First-principles data

Gd$_{2}$In in P6$_{3}$/mmc, No. 194 was studied in PBEsol+U, where its total spin moment per formula unit equals 15.23 μB.